BiIn2TeO8 (space group #65); DFT-r2SCAN; reflection dip wavelength λ_dip: 660 nm; dip reflectivity R_dip: 13 %
Mg2GaAl3 (space group R-3m); DFT-r2SCAN; reflection dip wavelength λ_dip: 690 nm; dip reflectivity R_dip: 80 %